Calculated properties

Task: estimate the r²SCAN result for Rh6WMg (space group Fm-3m).
Answer: total magnetic moment per formula unit 0.00 μB

Q: What does r2SCAN+rVV10 give for NbMnTe5 (space group Cmcm)?
A: The total magnetic moment per formula unit is 0.00 μB.

Task: estimate the r²SCAN result for Al3NiY3Ge2 (space group P-62m).
Answer: total magnetic moment per formula unit 0.00 μB

Q: What does r2SCAN+rVV10 give for Mn2Cd2SeTe3 (space group P3m1) (remark: not the ground state)?
A: The total magnetic moment per formula unit is 10.0 μB.

Q: What does r²SCAN give for MnFe3Te4 (space group P-42m) (remark: another spin order may be lower)?
A: The total magnetic moment per formula unit is 0.98 μB.

Q: What does GGA-PBE give for potassium hexafluororhenate(IV) (K2ReF6) (space group Fm-3m)?
A: The total magnetic moment per formula unit is 0.00 μB.

Q: What does HSE06 give for LiAlO2 (space group P41212)?
A: The total magnetic moment per formula unit is 0.00 μB.

Task: estimate the r2SCAN+rVV10 result for V3Rh5O16 (space group Cmmm) (remark: the magnetic order is undecided).
Answer: total magnetic moment per formula unit 0.80 μB

Q: What does PBE+U give for Cr3VNa4O8 (space group C2/m) (remark: another spin order may be lower)?
A: The total magnetic moment per formula unit is 1.01 μB.

Q: What does HSE06 give for Sr4As2S (space group I-42d)?
A: The total magnetic moment per formula unit is 0.00 μB.

Task: estimate the r2SCAN+rVV10 result for VLiF4 (space group I41md).
Answer: total magnetic moment per formula unit 2.00 μB

Task: estimate the r²SCAN result for CsCr3Se4 (space group P6/mmm) (remark: the magnetic order is undecided).
Answer: total magnetic moment per formula unit 0.00 μB

Q: What does GGA-PBEsol give for ScNi5 (space group P6/mmm)?
A: The total magnetic moment per formula unit is 1.29 μB.

Task: estimate the r²SCAN result for In2NiGd (space group Cmcm).
Answer: total magnetic moment per formula unit 7.37 μB

Task: estimate the PW91 result for Ni2FeMn (space group Pmmm).
Answer: total magnetic moment per formula unit 0.00 μB

Task: estimate the AM05 result for AlGaPd2Co2Mn2 (space group P-4m2).
Answer: total magnetic moment per formula unit 9.94 μB

Task: estimate the HISS result for Cd3Ir2Fe (space group P4/mmm) (remark: not the ground state).
Answer: total magnetic moment per formula unit 3.45 μB

Task: estimate the r²SCAN result for Sn4PdCo (space group P4/mmm) (remark: the magnetic order is undecided).
Answer: total magnetic moment per formula unit 0.00 μB

Task: estimate the r²SCAN result for A15 PtMo3.
Answer: total magnetic moment per formula unit 0.00 μB

Task: estimate the r2SCANh result for NaAlP2 (space group I-4m2).
Answer: total magnetic moment per formula unit 0.00 μB

Q: What does r2SCAN+U give for Cs4Rb2ZnFeO5 (space group Cm)?
A: The total magnetic moment per formula unit is 0.00 μB.

Task: estimate the r²SCAN result for FePb2Ge2O7 (space group P-421m).
Answer: total magnetic moment per formula unit 0.00 μB

Task: estimate the r²SCAN result for Sc2Sr2O5 (space group Pbam).
Answer: total magnetic moment per formula unit 0.00 μB

Task: estimate the GGA-PBEsol result for Ni3MnSe6 (space group R-3) (remark: another spin order may be lower).
Answer: total magnetic moment per formula unit 2.23 μB